Computed values

compound; space group; theory; result
monoclinic Sc4SeTe5; Cm, No. 8; DFT-LDA; unit cell volume (20 atoms) 523.1 Å³
monoclinic Ca3YBC5; Pm, No. 6; DFT (r2SCAN); "unit cell volume 146.6 Å³; number of atoms in the cell 10; volume per atom 14.66 Å³"
trigonal BaHf(PO4)2; P-3, No. 147; DFT (r2SCAN); unit cell volume (12 atoms) 174.0 Å³
SrLaYF8; C2; DFT (r2SCAN); "unit cell volume 311.4 Å³; number of formula units Z 2"
orthorhombic MoRu3RhAl3; Amm2, No. 38; MACE-MPA-0 (machine-learned potential); "unit cell volume 224.4 Å³; number of atoms in the cell 16"
cubic MoCoSi; F-43m, No. 216; PET-OMat-S (machine-learned potential); unit cell volume (Z = 4) 170.6 Å³
tetragonal Co2PtSi2; P4/mbm, No. 127; DFT (PBEsol); "unit cell volume 115.8 Å³; number of formula units Z 2"
cubic Ta7Co; Im-3m, No. 229; MS-B86bl; unit cell volume (Z = 2) 268.6 Å³
orthorhombic MoPd2; Immm, No. 71; r²SCAN+D3(BJ); "unit cell volume 87.51 Å³; number of formula units Z 2"
orthorhombic InGaAs2; Pmc2_1, No. 26; DFT (PBE); "unit cell volume 212.8 Å³; number of atoms in the cell 8"
hexagonal Mn3Co2Si3; P6_3/mcm, No. 193; DFT (r2SCAN); "unit cell volume 189.9 Å³; number of atoms in the cell 16"
hexagonal MoNb5N6; P-6m2, No. 187; DFT (PBE); "unit cell volume 127.4 Å³; number of atoms in the cell 12"
Cs4NiO2Br3; P-1; r²SCAN+U; "unit cell volume 745.8 Å³; number of formula units Z 2; volume per atom 37.29 Å³"
Au4MoTe4; P1; r²SCAN+rVV10; "unit cell volume 1699 Å³; number of atoms in the cell 72"
triclinic MnGa2; P-1, No. 2; DFT (r2SCAN); "unit cell volume (Z = 2) 90.66 Å³; volume per atom 15.11 Å³"
monoclinic LuScTaNbO8; P2, No. 3; DFT (r2SCAN); "unit cell volume 145.1 Å³; number of atoms in the cell 12"
monoclinic Zn5In2Te4Se4; C2, No. 5; hybrid DFT (HSE06); unit cell volume (30 atoms) 848.0 Å³
monoclinic Au3Sn6BiSb2; C2/m, No. 12; DFT (PBEsol); "unit cell volume 610.9 Å³; number of formula units Z 2"
orthorhombic MnCoRhSn; Pmmm, No. 47; MACE-MPA-0 (machine-learned potential); unit cell volume (4 atoms) 58.53 Å³
antiperovskite Pr3InN; Pm-3m, No. 221; DFT (r2SCAN); unit cell volume (Z = 1) 131.2 Å³
SrAl2HfO6; Imm2; DFT (PBE); "unit cell volume (20 atoms) 213.4 Å³; volume per atom 10.67 Å³"
Ti; Im-3m; DFT (PBE); unit cell volume (2 atoms) 34.51 Å³
Ag2CuAl6; Immm; hybrid DFT (HSE06); "unit cell volume (18 atoms) 318.2 Å³; volume per atom 17.68 Å³"
cubic CeO2; -; SOGGA; "unit cell volume 156.0 Å³; number of formula units Z 4"
orthorhombic Nb6Mo5Ir; Immm, No. 71; DFT (r2SCAN); "unit cell volume 397.4 Å³; number of atoms in the cell 24"
monoclinic KN3; P2/m, No. 10; DFT (r2SCAN); "unit cell volume 67.92 Å³; number of atoms in the cell 4"
cubic K2S; Fm-3m, No. 225; DFT (PBEsol); "unit cell volume 396.0 Å³; number of formula units Z 4; volume per atom 33.00 Å³"
orthorhombic Na2Si2S5; Cmcm, No. 63; DFT (r2SCAN); unit cell volume (Z = 8) 1689 Å³
MnP-type RhGe; -; vdW-DF2; unit cell volume (8 atoms) 140.2 Å³
Li3UNp3S8; R-3m; DFT (r2SCAN); unit cell volume (hexagonal axes, 45 atoms) 1048 Å³
monoclinic BaBe2H6; C2/c, No. 15; DFT (r2SCAN); "unit cell volume 377.6 Å³; number of formula units Z 4"
monoclinic Si3GeC2O4; C2, No. 5; PBE+D3(BJ); unit cell volume (20 atoms) 221.8 Å³